{"compound": "Ni13Cr3", "space_group": "Amm2, No. 38", "method": "r²SCAN", "mean atoms-in-molecules (AIM) basin volume for Cr [Å3]": 9.9, "mean atoms-in-molecules (AIM) basin volume for Ni [Å3]": 11.2}
{"compound": "KCsH2Cl4", "space_group": "I422, No. 97", "method": "SevenNet-0+D3(BJ) (machine-learned potential)", "formation energy from the elements [eV atom⁻¹]": -1.42}
{"compound": "NiCu2Tl3Br9", "space_group": "P-3m1, No. 164", "method": "r2SCAN+U+rVV10", "saturation magnetic polarisation Js [T]": 0.001, "spin polarisation at the Fermi level [%]": 43}
{"compound": "Sr2GePtO6", "space_group": "Fm-3m, No. 225", "method": "PBEsol", "cell volume per atom [Å3/atom]": 11.8}
{"compound": "GaPd2Ba2", "space_group": "R-3m, No. 166", "method": "r2SCAN+rVV10", "reflectance at 450 nm [%]": 42, "reflectance at 550 nm [%]": 42, "reflectance at 633 nm [%]": 45, "reflectance at 650 nm [%]": 48}
{"compound": "Au2Pd3Mg3", "space_group": "Pmmm, No. 47", "method": "r²SCAN", "partial DOS of Pd 4d states at EF per eV and Pd atom": 0.12, "partial DOS of Au 5d states at EF per eV and Au atom": 0.043}
{"compound": "lunar caustic phase II", "system": "electrons", "method": "r2SCAN+SOC", "thermopower at 900 K for a doping level of 1e+18 cm⁻³ [uV/K]": -728, "thermopower at 900 K for a doping level of 1e+19 cm⁻³ [uV/K]": -530, "thermopower at 900 K for a doping level of 1e+20 cm⁻³ [uV/K]": -334, "thermopower at 900 K for a doping level of 1e+21 cm⁻³ [uV/K]": -157}
{"compound": "BiSiTe3", "space_group": "P-31m, No. 162", "system": "Vac_Te defect", "method": "r2SCAN+rVV10 with HSE06 band edges", "remark": "further charges may be stable", "ZPL of the conduction-band-to-defect transition (initial charge state +2) [eV]": 0.84, "reorganisation energy λ for electron capture by a centre of charge +2 [eV]": 0.70, "mean phonon energy ħω for electron capture at q = +2 [meV]": 9, "lower bound on the Huang–Rhys factor S for electron capture in charge state +2": 77.6, "classical barrier height Eb for radiationless electron capture at defect charge +2 [eV]": 0.01}
{"compound": "MgHgTe2", "space_group": "P-4m2", "system": "at 300 K", "method": "r2SCAN+rVV10", "phonon thermal conductivity [W m-1 K-1]": 1.2, "lattice contribution to thermal conductivity in the isotopically pure limit [W m-1 K-1]": 1.2, "polycrystalline lattice thermal conductivity (100 nm grain size) [W m-1 K-1]": 0.86, "lattice component of thermal diffusivity [mm²/s]": 1.0, "isochoric heat capacity per unit volume [MJ/(m³ K)]": 1.17, "heat-capacity-weighted anharmonic phonon linewidth as a percentage of frequency": 4.6}
{"compound": "ZrZnBa2S5", "space_group": "Pnma, No. 62", "method": "r²SCAN", "formation energy from the elements [eV atom⁻¹]": -1.89}
{"compound": "ordered BaTe0.5Se2.5", "space_group": "Cm, No. 8", "method": "r2SCAN+rVV10", "mean atoms-in-molecules (AIM) basin volume for Ba [Å3]": 27.6, "mean atoms-in-molecules (AIM) basin volume for Te [Å3]": 33.4, "mean atoms-in-molecules (AIM) basin volume for Se [Å3]": 31.6}
{"compound": "RuMnAs", "space_group": "P-62m, No. 189", "method": "r2SCAN+SOC", "Ru orbital moment for magnetization along the a axis [μ_B]": 0.001}
{"compound": "CoPS3 (cobalt thiophosphate)", "space_group": "C2/m, No. 12", "system": "sheet, 2-layer", "method": "r2SCAN+rVV10", "cleavage energy Ecl [J m⁻²]": 0.07}
{"compound": "Al4P2AsSb", "space_group": "R3m, No. 160", "system": "at 8 GPa", "method": "PBEsol", "frequency of the lowest Γ-point optical mode (negative values denote imaginary frequencies) [cm⁻¹]": 34.62, "direction-averaged lattice contribution to the thermal conductivity at 300 K [W m-1 K-1]": 7.918, "300 K lattice thermal conductivity (LTC) transverse to the c axis [W m-1 K-1]": 10.52, "mean phonon thermal conductivity κph at 300 K, excluding phonon-isotope scattering [W m-1 K-1]": 7.928}
{"compound": "ZnCu2AgSc4", "space_group": "R-3m, No. 166", "method": "LDA", "D(E) averaged from about 0.2 eV below to about 0.2 eV above EF [states/eV per atom]": 0.760}
{"compound": "antipovite (Cu5O10P2)", "method": "r2SCAN+U", "bulk elastic modulus [GPa]": 77}
{"compound": "AlSiCN", "space_group": "P3m1", "system": "(10-10) surface", "method": "r²SCAN", "remark": "may be polar", "surface energy per unit area [J m⁻²]": 2.79}
{"compound": "AcMnCsBr6", "space_group": "P-31c, No. 163", "method": "r2SCAN+U+rVV10", "saturation magnetic polarisation Js [T]": 0.16}
{"compound": "VK3O3S", "space_group": "P2_1/m, No. 11", "system": "Va_S defect", "method": "r2SCAN with HSE06 band edges", "remark": "further charges may be stable", "zero-phonon line for hole capture in charge state 0 [eV]": 2.49, "lattice reorganization energy λ (h⁺ capture, initial q = 0) [eV]": 0.68, "⟨ħω⟩ (h⁺ capture, initial q = 0) [meV]": 55, "peak emission energy Eem for hole capture at charge 0 (if radiative) [eV]": 1.81}
{"compound": "Sc7V9O24", "space_group": "P1", "system": "(10-1) surface, ending in O over VO, from the bulk band edges", "method": "HSE06", "VBM depth below vacuum [eV]": 4.90}
{"compound": "Rb(HF)(H2PO4)", "space_group": "Pna21", "method": "r²SCAN", "modulus of rigidity (G) [GPa]": 7.7, "elastic modulus (E) [GPa]": 21.1, "ν": 0.37, "density [g/cm³]": 2.69, "hydrostatic bulk modulus [GPa]": 25.3, "universal anisotropy index (5G_V/GR + KV/KR − 6)": 0.87}
{"compound": "w-boron nitride", "method": "r²SCAN", "maximum Pockels coefficient r_max [pm/V]": 0.39, "largest EO figure of merit n³r [pm/V]": 3.81, "largest electro-optic n³r normalised to the permittivity along the field [pm/V]": 0.53}
{"compound": "Pd3ScY2", "space_group": "P-3m1, No. 164", "method": "r²SCAN", "modulus of rigidity (G) [GPa]": 30.4, "elastic modulus (E) [GPa]": 82.9, "ν": 0.36, "density [g/cm³]": 7.39, "hydrostatic bulk modulus [GPa]": 101, "universal anisotropy index (5G_V/GR + KV/KR − 6)": 0.15}
{"compound": "Tl2RbGd3S6", "space_group": "C2/m, No. 12", "method": "PET-OMat-S (machine-learned potential)", "polycrystalline shear wave velocity [km/s]": 2.088, "θD from the mean sound velocity [K]": 228.7}